crystal	space group	theory	result
NiPt2Zn	I4/mmm	r2SCAN	cell volume (Z = 2) 109.3 Å³; volume per atom 13.66 Å³
Rb₂HCl	P4/mbm, #127	PBE	cell volume (8 atoms) 238.2 Å³
NiCuSb2	P-3m1	MACE-MPA-0 (machine-learned potential)	cell volume (4 atoms) 74.91 Å³
Ba₃Fe₃SbSi₂O₁₄	P321, #150	HSE06	cell volume (23 atoms) 333.5 Å³; volume per atom 14.50 Å³
CuCd(SeO₃)₂	P2₁/c, #14	vdW-DF3-opt2	cell volume (Z = 4) 566.0 Å³
Pb₂TiS₃Se₃	P3m1, #156	LDA	cell volume (Z = 1) 198.7 Å³; volume per atom 22.08 Å³
HfNbCN	P4/mmm, #123	PET-MAD-S 1.6 (machine-learned potential)	cell volume (4 atoms) 45.93 Å³
PdIrTe₃	Cmc2₁, #36	r2SCAN	cell volume (Z = 4) 469.1 Å³